## Y2C3N6 (C2/m), +2.4% (001) biaxial strain
r²SCAN results
a-axis length: 14.64 Å
length of lattice vector b: 3.865 Å
c: 5.191 Å
D_calc: 3.393 g cm⁻³
⟨dNN⟩: 1.427 Å
shortest C nearest-neighbour distance: 1.214 Å

## Sb2AsTe (C2/m)
r²SCAN results
a-axis length: 14.75 Å
length of lattice vector b: 8.494 Å
c: 8.661 Å
D_calc: 6.643 g cm⁻³
⟨dNN⟩: 2.979 Å
lattice angle β of the conventional cell: 124.7 deg

## B2PSb (R3m), uniaxially strained by +0.5% along [0001]
r²SCAN results
a-axis length: 3.474 Å
c: 34.27 Å
D_calc: 4.851 g cm⁻³
⟨dNN⟩: 2.055 Å
shortest Sb nearest-neighbour distance: 2.178 Å
longest Sb bond length in the first coordination shell: 2.310 Å

## CaTiSiO5 (C2/c)
PBE0 results
a-axis length: 6.591 Å
length of lattice vector b: 8.678 Å
c: 7.040 Å
β: 113.99 deg